{"compound": "Cd3SbI2Cl", "space_group": "Pm", "method": "HSE06", "assured hole complexity factor calculated with the HSE06 hybrid functional": 2.6, "assured valence-band density of states effective mass at the HSE06 level [mₑ]": 0.69, "Nv*K* (electrons, HSE06)": 1, "me* (HSE06, lightest direction) [mₑ]": 0.19, "me* (HSE06, heaviest direction) [mₑ]": 0.26, "minimum vertical separation between the two lowest conduction bands near the CBM (HSE06) [eV]": 0.52}